{"compound": "NbTaNa2O4", "space_group": "Pm", "method": "DFT-r2SCAN", "magnetic moment per formula unit [μB]": 0.00}
{"compound": "FeBa12Si3S20", "space_group": "Pm", "method": "r²SCAN+rVV10", "total magnetic moment [μB/formula unit]": 0.00}
{"compound": "Ru2PbBaO6", "space_group": "Imm2", "method": "PW91", "remark": "another spin order may be lower", "magnetic moment [μB/formula unit]": 3.49}
{"compound": "Ba2LuO5", "space_group": "Pmn21", "method": "DFT-r2SCAN", "remark": "the magnetic order is undecided", "magnetic moment [μB per formula unit]": 1.00}
{"compound": "Pd3NiRb2F12", "space_group": "C2", "method": "r²SCAN+U", "net magnetic moment [μB per formula unit]": 0.00}
{"compound": "alpha-dicobalt silicide", "method": "r²SCAN0", "magnetic moment [μB per formula unit]": 0.17}
{"compound": "chromium niobate", "space_group": "P-421m", "method": "DFT-r2SCAN", "total spin moment [μB per formula unit]": 0.00}
{"compound": "ErAgTe2", "space_group": "R-3m", "method": "DFT-r2SCAN", "remark": "doubtful: the cell isn't fully relaxed; another spin order may be lower", "magnetic moment [μB/formula unit]": 2.96}
{"compound": "IrTeBr", "space_group": "P42/mmc", "method": "r²SCAN+rVV10", "total spin moment [μB/formula unit]": 0.00}
{"compound": "Na6Ca4(O2)(SO4)6", "space_group": "P3", "method": "DFT-r2SCAN", "net magnetic moment [μB per formula unit]": 0.00}
{"compound": "Au3Pd2", "space_group": "Cmcm", "method": "DFT-r2SCAN", "total spin moment per formula unit [μB]": 0.00}
{"compound": "AlFe3B", "space_group": "Pm-3m", "method": "DFT-PBE", "remark": "another spin order may be lower", "total magnetic moment [μB/formula unit]": 4.09}
{"compound": "ZrAcO2N", "space_group": "Pnma", "method": "r²SCAN+rVV10", "total spin moment [μB per formula unit]": 0.00}
{"compound": "β-AuTi3", "space_group": "Pm-3n", "method": "r²SCAN+rVV10", "remark": "the magnetic order is undecided", "total spin moment [μB/formula unit]": 0.00}
{"compound": "Ag2Mg5Sb4", "space_group": "I-42m", "method": "DFT-r2SCAN", "total spin moment per formula unit [μB]": 0.00}
{"compound": "In2S", "space_group": "R-3m", "method": "r²SCAN+rVV10", "net moment [μB per formula unit]": 0.00}
{"compound": "AcSeF", "space_group": "P4/nmm", "method": "r²SCAN+rVV10", "total magnetic moment per formula unit [μB]": 0.00}
{"compound": "ReMoTiSe6", "space_group": "P3m1", "method": "DFT-HSE06", "remark": "another spin order may be lower", "magnetic moment per formula unit [μB]": 0.71}
{"compound": "Zn2MgN2", "space_group": "P-3m1", "method": "DFT-r2SCAN", "magnetic moment [μB/formula unit]": 0.00}
{"compound": "NiCo2Fe9", "space_group": "P4/mmm", "method": "TASK", "remark": "another spin order may be lower", "magnetic moment [μB per formula unit]": 29.92}
{"compound": "TcWSb", "space_group": "F-43m", "method": "DFT-r2SCAN", "net moment per formula unit [μB]": 0.00}
{"compound": "ZnCoMn2F8", "space_group": "P2/m", "method": "PBE+U", "remark": "another spin order may be lower", "net magnetic moment per formula unit [μB]": 13.00}
{"compound": "NbZnSr2O6", "space_group": "P21/c", "method": "DFT-r2SCAN", "net moment [μB/formula unit]": 1.0}
{"compound": "Hg2AgAsBr2", "space_group": "Pna21", "method": "DFT-r2SCAN", "net magnetic moment per formula unit [μB]": 0.00}
{"compound": "AlCuNi6", "space_group": "P4/mmm", "method": "r²SCAN+rVV10", "magnetic moment [μB per formula unit]": 2.87}
{"compound": "Fe3Sr2O6Te", "space_group": "I4/mmm", "method": "DFT-r2SCAN", "total magnetic moment [μB/formula unit]": 0.00}
{"compound": "NiFeCaAs2", "space_group": "I-4m2", "method": "DFT-r2SCAN", "remark": "not the ground state", "magnetic moment per formula unit [μB]": 2.52}
{"compound": "Ag3Ni5", "space_group": "Cmmm", "method": "DFT-HSE06", "total spin moment per formula unit [μB]": 5.05}
{"compound": "FeLiK2F6", "space_group": "P-3m1", "method": "AM05", "remark": "another spin order may be lower", "total spin moment [μB/formula unit]": 5.0}
{"compound": "Mo2CaO4", "space_group": "I-4m2", "method": "DFT-HSE06", "magnetic moment [μB per formula unit]": 0.00}
{"compound": "KNaSrHgSbAs", "space_group": "Pmc21", "method": "r²SCAN+rVV10", "net moment per formula unit [μB]": 0.00}
{"compound": "Sn3MgAs2Br2", "space_group": "R-3m", "method": "r²SCAN+rVV10", "total spin moment [μB per formula unit]": 0.00}